Compound & Symmetry & Functional & Remark & Total spin moment [μB per formula unit] \\
\hline
CrGeO$_4$ & No. 65 & r²SCAN+U & - & 2.00 \\
PbV$_3$O$_7$ & No. 11 & PBE+U & another spin order may be lower & 3.00 \\
Ti$_2$Fe$_3$Si & No. 194 & DFT-r2SCAN & - & 4.04 \\
MnRh2Sn & I4/mmm & DFT-PBEsol & - & 0.00 \\
Rh$_6$MnCuGa$_8$ & No. 139 & DFT-r2SCAN & another spin order may be lower & 2.53 \\
Cu2In2Se3S & C2 & HSE06+D3 & - & 0.00 \\
half-Heusler TiPdSn & No. 216 & DFT-r2SCAN & - & 0.00 \\
Mn$_2$Ti$_3$O$_8$ & No. 12 & DFT-r2SCAN & - & 0.00 \\
HgNbS$_2$ & No. 26 & r²SCAN+rVV10 & - & 0.00 \\
Cr$_2$Ru & No. 227 & DFT-r2SCAN & the magnetic order is undecided & 0.00 \\
Bi$_3$(Se$_2$O$_5$)(SeO$_3$)$_3$F & No. 4 & DFT-r2SCAN & - & 0.00 \\
BiMoSbO$_6$ & No. 29 & DFT-r2SCAN & - & 0.00 \\
Li$_2$NiSi$_2$ & No. 141 & DFT-r2SCAN & - & 0.00 \\
Hf$_8$In$_2$Al$_2$N$_5$ & No. 164 & DFT-r2SCAN & - & 0.00 \\
LaNiRh$_4$Sn$_2$ & No. 166 & DFT-r2SCAN & - & 0.00 \\
Ni2Pd9InSe2 & P4/mmm & DFT-r2SCAN & the magnetic order is undecided & 2.31 \\
MoSi$_2$As$_4$ & No. 194 & r²SCAN+rVV10 & - & 0.00 \\
Co$_2$Si & No. 62 & vdW-DF2 & - & 0.82 \\
Ba$_3$La$_2$Ge$_2$Te$_4$ & No. 160 & r²SCAN+rVV10 & - & 0.00 \\
Cd(SH)Br & No. 186 & r²SCAN+rVV10 & - & 0.00 \\
InHf2NbO8 & P1 & DFT-r2SCAN & - & 0.00 \\
PtSnO$_4$(CO$_2$) & No. 31 & r²SCAN+rVV10 & - & 0.00 \\
LuScTa2O8 & P2 & DFT-r2SCAN & - & 0.00 \\
AgAu$_2$NpSe$_6$ & No. 12 & r²SCAN+rVV10 & - & 3.0 \\
Pd2AuTe6 & P-31m & rev-vdW-DF2 & - & 0.00 \\
K2MoF6 & P-3m1 & r²SCAN+U & the magnetic order is undecided & 2.00 \\
Ba$_5$CuC$_2$O$_2$ & No. 10 & DFT-r2SCAN & the magnetic order is undecided & 1.05 \\
ilmenite CdSnO3 & R-3 & DFT-r2SCAN & - & 0.00 \\
Ca$_2$NiSi$_3$ & No. 69 & DFT-r2SCAN & - & 0.00 \\
K$_3$LuF$_6$ & No. 225 & DFT-r2SCAN & - & 0.00 \\
TiCo$_5$ & No. 65 & DFT-r2SCAN & doubtful & 6.90 \\
GeAs$_2$Te$_4$ & No. 186 & rev-vdW-DF2 & - & 0.00 \\